Simulation summary

Within r²SCAN, cubic Sc₂OsIr in Fm3̄m is found to have a ΔH_f of -0.77 eV per atom. Within EV93, tetragonal niobium pentafluoride in P4/n is found to have a computed minimum direct energy gap of 5.356 eV. monoclinic Tl₃Cu₂O₄ in C2/c was studied in r²SCAN, where its net magnetic moment μ equals 0.00 Bohr magnetons per atom. Within r²SCAN, CuAsTe3 in Cmc21 is found to have a volume per atom of 28.3 Å^3/atom.